DFT (PBEsol) run on Zn2Cu2Ca3P4 (space group P-3m1), -1.5% uniaxial strain along [0001] finished: ΔE vs. the undeformed cell = 1.199 meV per atom, uniaxial stress (tension positive) = -1.362 GPa
r2SCAN+rVV10 shifted to the HSE06 gap run on Dy3SmTl4S8 (space group R-3m) (remark: 4f levels left out) finished: theoretical onset–gap separation (E_onset − E_gap) = 1.16 eV, photon energy hν at the 10 per micron onset of direct absorption = 3.73 eV, linear absorption coefficient (direct transitions, 589 nm) = 0.00 per μm, maximum theoretical PV efficiency for a 0.5-micrometer-thick absorber (direct absorption only) = 2.0 %
r2SCAN+rVV10 run on CaNaRbCl4 (space group Imma) finished: volume per atom = 30.9 Å³ per atom
r2SCAN meta-GGA run on RbCd(CO3)F (space group P-6c2) finished: Pugh's ductility index (B/G) = 2.54, vl = 4.15 km s⁻¹, transverse sound velocity = 2.11 km s⁻¹, average sound speed v_avg = 2.37 km s⁻¹, Debye temperature θD = 284 K, glass limit of κ_lat = 0.76 W/(m K)
HSE06 hybrid DFT run on C9H7NO4Zn (space group C2/c), vacant nitrogen site (VN) finished: transition level ε(0/+1) measured from the VBM = 0.71 eV, transition level ε(0/+1) measured down from the CBM = 3.98 eV, transition level ε(-1/0) measured from the VBM = 3.13 eV, transition level ε(-1/0) measured down from the CBM = 1.56 eV
r2SCAN+D3(BJ) run on 2H-tin disulfide (space group P-3m1), neutral sulfur antisite on the tin site (SSn), 27-atom cell, Sn-rich finished: ΔEf = 4.23 eV
r2SCAN+rVV10 run on HfZrBiSb (space group P-6m2) finished: Zr quadrupolar coupling magnitude = 12.6 MHz, Zr NQR frequency ν_NQR (highest line) = 3.77 MHz, electric field gradient Vzz at Sb = 3.72 ×10²¹ V/m², Sb-site field-gradient asymmetry parameter = 0.00, Sb quadrupolar coupling magnitude = 48.8 MHz, Sb NQR frequency ν_NQR (highest line) = 14.6 MHz
r2SCAN meta-GGA run on AgPtPdB (space group R3m) finished: DOS(EF) = 0.20 per eV per atom
r2SCAN meta-GGA run on IrBa2O5 (space group Pnma) finished: net magnetization = 0.00 Bohr magnetons per atom
HLE17 run on carbon diselenide (CSe2) (space group Pnma) finished: theoretical energy gap = 2.75 eV
r2SCAN meta-GGA run on LaAsTe (space group Pnma), (210) slab finished: surface energy = 0.68 J/m^2
r2SCAN+SOC run on ZrLa2O5 (space group Pnma), electron transport finished: thermopower S with 1e+18 carriers/cm³ at 300 K = -669 μV K⁻¹, thermopower S with 1e+19 carriers/cm³ at 300 K = -471 μV K⁻¹, thermopower S with 1e+20 carriers/cm³ at 300 K = -275 μV K⁻¹, thermopower S with 1e+21 carriers/cm³ at 300 K = -100 μV K⁻¹